First-principles data

According to r²SCAN+rVV10, BaZr$_2$SnO$_6$ [R3m, no. 160] has a total spin moment per formula unit of 0.00 μB.
According to r²SCAN+rVV10, CaGdMg$_2$ [Fm$\bar{3}$m, no. 225] has a total spin moment per formula unit of 0.00 μB.
According to r²SCAN+U+rVV10, FeSi2O5(OH) [P-1] (remark: the magnetic order is undecided) has a total spin moment per formula unit of 5.0 μB.
According to r²SCAN+rVV10, Al$_6$HfTcSi$_{16}$O$_{42}$(O$_2$)$_3$ [P1, no. 1] (remark: the magnetic order is undecided) has a total spin moment per formula unit of 3.00 μB.
According to DFT (r2SCAN), CsCuMgTe2 [I-4m2] has a total spin moment per formula unit of 0.00 μB.
According to DFT (r2SCAN), YAsS [Pnma, no. 62] has a total spin moment per formula unit of 0.00 μB.
According to r²SCAN+U, Cs2V2HF5 [P4/mmm] has a total spin moment per formula unit of 0.00 μB.
At the DFT (r2SCAN) level, YbF$_2$ [Fm$\bar{3}$m, no. 225] shows a total spin moment per formula unit of 0.00 μB.
According to DFT (r2SCAN), CdInSbTe [Pmm2, no. 25] has a total spin moment per formula unit of 0.00 μB.
According to hybrid DFT (HSE06), La$_3$Al$_5$O$_{12}$ garnet has a total spin moment per formula unit of 0.00 μB.
At the DFT (r2SCAN) level, Mn$_2$NiMoO$_6$ [R3, no. 146] (remark: doubtful) shows a total spin moment per formula unit of 8.0 μB.
According to DFT (r2SCAN), Mn8Al9Si7 [P4mm] (remark: the magnetic order is undecided) has a total spin moment per formula unit of 1.0 μB.